DFT results

With DFT (LDA), we obtain for RbLi2F3 (Immm) a lowest Γ-point phonon frequency excluding acoustic modes (imaginary reported as negative) of 118.9 cm-1. Calculations on RhMnTiSi (No. 216) with DFT-PBEsol yield a lowest Γ-point phonon frequency excluding acoustic modes (imaginary reported as negative) of 265.5 cm-1. With BEEF-vdW, we obtain for RhNb3 (No. 225) a lowest Γ-point phonon frequency excluding acoustic modes (imaginary reported as negative) of 165.8 cm-1. With DFT-HSE06, we obtain for Ga2S2Se (No. 9) a lowest Γ-point phonon frequency excluding acoustic modes (imaginary reported as negative) of 65.01 cm-1. Calculations on Ag2CdGeSe3Te (Cm) (+1.6% biaxial strain in the (010) plane, other dimensions held) with DFT-PBEsol yield a lowest Γ-point phonon frequency excluding acoustic modes (imaginary reported as negative) of 31.92 cm-1. Calculations on ordered Mg0.4Zn0.6O (No. 8) (cell parameters taken from Cd2Zn3O5) with DFT-r2SCAN yield a lowest Γ-point phonon frequency excluding acoustic modes (imaginary reported as negative) of 113.1 cm-1. Calculations on SC16 gallium arsenide with DFT-r2SCAN yield a lowest Γ-point phonon frequency excluding acoustic modes (imaginary reported as negative) of 71.47 cm-1. With DFT-HSE06, we obtain for LaPdNiZn (R3m) a lowest Γ-point phonon frequency excluding acoustic modes (imaginary reported as negative) of 77.79 cm-1. Calculations on BeMgGe2P4 (No. 82) with PET-OMAD-S (machine-learned potential) yield a lowest Γ-point phonon frequency excluding acoustic modes (imaginary reported as negative) of 109.9 cm-1. Calculations on Ag2Y2Te (No. 187) (cell parameters taken from Y2Cu2Te) with DFT-PBEsol yield a lowest Γ-point phonon frequency excluding acoustic modes (imaginary reported as negative) of -96.10 cm-1. With SevenNet-l3i5 (machine-learned potential), we obtain for MnIn2S2Se2 (P1) (on the lattice of MnGa2S2Se2) a lowest Γ-point phonon frequency excluding acoustic modes (imaginary reported as negative) of 59.54 cm-1. With PET-OMat-S (machine-learned potential), we obtain for Sc4ZrAg5 (P4/mmm) a lowest Γ-point phonon frequency excluding acoustic modes (imaginary reported as negative) of 46.83 cm-1.